First-principles data

Br6 Ge1 Rb1 Sc1 (space group P312) | mBEEF (remark: doubtful) | conduction-band effective mass 7.19 m0
N4 Sc1 Zr4 (space group I4/m) | anisotropic Eliashberg theory in r2SCAN | anisotropic Migdal–Eliashberg critical temperature T_c (r²SCAN, SOC-corrected where applicable) 13.1 K
tetragonal CsAuBr3 perovskite (space group I4/mmm) | HSE06 with spin–orbit coupling | undoped a-axis Seebeck coefficient at 600 K -24 μV K⁻¹ | undoped a-axis Seebeck coefficient at 900 K -15 μV K⁻¹ | thermoelectric power of the undoped crystal parallel to the c axis at 600 K 770 μV K⁻¹ | thermoelectric power of the undoped crystal parallel to the c axis at 900 K 565 μV K⁻¹
Cu6AlSi (space group Pmm2) | DFT-r2SCAN | net spin moment 0.00 Bohr magnetons per atom